{"formula": "low-temperature phase manganese bismuth", "xc": "r2SCAN with spin-orbit coupling in second variation", "r2SCAN m_orb at the site with the largest local moment [μB]": 0.054}